Simulation summary

- RbMgVBr6 in #5: r²SCAN+U+rVV10 cell volume 591.8 Å³, number of atoms in the cell 18
- Fe3Pd2 in #139: PBEsol cell volume 127.6 Å³, number of formula units Z 2
- Hf2Zr3Rh in #166: OFR2 cell volume (hexagonal axes, Z = 3) 375.8 Å³
- Zn2Pb2AsP2Sb in C2: r²SCAN cell volume 426.6 Å³, number of atoms in the cell 16
- ZrWN2 in #187: SevenNet-0 (machine-learned potential) cell volume 52.65 Å³, number of formula units Z 1
- Ca3Cu2O4Cl2 in #139: r²SCAN+rVV10 cell volume (Z = 2) 310.2 Å³
- tetradymite-type Bi2Te2Se in #166: rev-vdW-DF2 cell volume (hexagonal axes, Z = 3) 493.9 Å³
- Ga4Sb3P in #215: PBE cell volume 220.7 Å³, number of formula units Z 1
- RbBiCl6 in #166: r²SCAN cell volume (hexagonal axes) 817.3 Å³, number of formula units Z 3
- Ge5Si3 in #156: PBEsol cell volume 345.8 Å³, number of formula units Z 2
- La2FeScO6 in R-3: PBE (remark: doubtful: the run may have ended in a false, metastable or unconverged electronic or spin state) cell volume (hexagonal axes, 30 atoms) 369.0 Å³, volume per atom 12.30 Å³
- CaNbS3 in Pm-3m: PBEsol cell volume (5 atoms) 108.3 Å³